DFT results

[HSE] lanthanum rhenium oxide La2ReO5 (space group #87), temperature: 300: κ_L along the highest-κ_L direction (BTE, HSE06, 300 K) = 5.48 W/m·K, Tr(κ_L)/3 of the isotope-pure crystal at 300 K from the phonon Boltzmann equation with HSE06 = 5.35 W/m·K, proportion of heat-carrying phonon scattering due to 4-phonon interactions at 300 K (Peierls-Boltzmann equation, HSE06 hybrid functional) = 4.7 %, thermal-conductivity-weighted median phonon mean free path at 300 K from HSE06 BTE calculations = 60.5 nm, lattice thermal conductivity along the a axis at 300 K from the Boltzmann transport equation with HSE06 = 5.29 W/m·K, lattice thermal conductivity κ_b at 300 K from HSE06 BTE calculations = 5.29 W/m·K
[HSE] B4C (space group #8): κ_L along the highest-κ_L direction (BTE, HSE06, 300 K) = 190.06 W/m·K, HSE06 isotope effect P = κ_pure/κ_nat − 1 on the lattice thermal conductivity at 300 K = 15.0 %
[HSE] platinum gallium oxide Pt2Ga2O7 (space group #10): κ_L along the highest-κ_L direction (BTE, HSE06, 300 K) = 22.76 W/m·K